DFT results

Cu2MnSiSe4 (I-42m, no. 121)
functional: r²SCAN
shear modulus G: 25.5 GPa
elastic modulus: 67.9 GPa
negative ratio of transverse to axial strain: 0.33
density ρ: 5.04 g cm⁻³
bulk modulus (K): 68.0 GPa
universal elastic anisotropy index: 0.79

HfFe2B2 (I4/mmm)
functional: r²SCAN
shear modulus G: 145 GPa
elastic modulus: 359 GPa
negative ratio of transverse to axial strain: 0.24
density ρ: 9.90 g cm⁻³
bulk modulus (K): 231 GPa
universal elastic anisotropy index: 1.6

CsScS2 (R-3m)
functional: r2SCAN+rVV10
shear modulus G: 33.0 GPa
elastic modulus: 81.9 GPa
negative ratio of transverse to axial strain: 0.24
density ρ: 3.94 g cm⁻³
bulk modulus (K): 52.9 GPa
universal elastic anisotropy index: 0.58

CdGeSe3 (C222, no. 21)
functional: r2SCAN+rVV10
shear modulus G: 14 GPa
elastic modulus: 38 GPa

Li8SnO6 (R-3, no. 148)
functional: r²SCAN
shear modulus G: 68.7 GPa
elastic modulus: 169 GPa
negative ratio of transverse to axial strain: 0.23
density ρ: 3.45 g cm⁻³
bulk modulus (K): 103 GPa
universal elastic anisotropy index: 0.58

La3SmNi4 (Pm, no. 6)
functional: r²SCAN
shear modulus G: 13 GPa
elastic modulus: 37 GPa

VNi12Si3 (Im-3m, no. 229)
functional: GGA-PBEsol
shear modulus G: 114 GPa
elastic modulus: 295 GPa

La2FeCoGe2C (Cm, no. 8)
functional: r²SCAN
shear modulus G: 47.8 GPa
elastic modulus: 121 GPa
negative ratio of transverse to axial strain: 0.26
density ρ: 6.94 g cm⁻³
bulk modulus (K): 81.5 GPa
universal elastic anisotropy index: 1.3

UPdGe (Pnma, no. 62)
functional: r²SCAN
shear modulus G: 45.5 GPa
elastic modulus: 119 GPa
negative ratio of transverse to axial strain: 0.31
density ρ: 11.5 g cm⁻³
bulk modulus (K): 95.8 GPa
universal elastic anisotropy index: 0.45

Y3CO2 (Immm, no. 71)
functional: r²SCAN
shear modulus G: 105 GPa
elastic modulus: 255 GPa
negative ratio of transverse to axial strain: 0.21
density ρ: 5.84 g cm⁻³
bulk modulus (K): 148 GPa
universal elastic anisotropy index: 0.08

Ta2VB6 (P6/mmm, no. 191)
functional: r²SCAN
shear modulus G: 221 GPa
elastic modulus: 526 GPa
negative ratio of transverse to axial strain: 0.19
density ρ: 10.1 g cm⁻³
bulk modulus (K): 280 GPa
universal elastic anisotropy index: 0.32

Li4P2O7 (P-1, no. 2)
functional: r²SCAN
shear modulus G: 32 GPa
elastic modulus: 82 GPa

ZnIn2Te4 (I-4, no. 82)
functional: r2SCAN+rVV10
shear modulus G: 17.7 GPa
elastic modulus: 44.7 GPa
negative ratio of transverse to axial strain: 0.26
density ρ: 5.72 g cm⁻³
bulk modulus (K): 31.6 GPa
universal elastic anisotropy index: 0.88
observed: density 5.83 g/cm³ (defect chalcopyrite)

La2Pa (I4/mmm)
functional: r2SCAN+rVV10
shear modulus G: 25 GPa
elastic modulus: 61 GPa

Bi7Ga16MoS32 (I4)
functional: r²SCAN
shear modulus G: 21 GPa
elastic modulus: 49 GPa

GaRuSbO6 (P42nm)
functional: r²SCAN
shear modulus G: 116 GPa
elastic modulus: 298 GPa
negative ratio of transverse to axial strain: 0.28
density ρ: 6.67 g cm⁻³
bulk modulus (K): 227 GPa
universal elastic anisotropy index: 1.4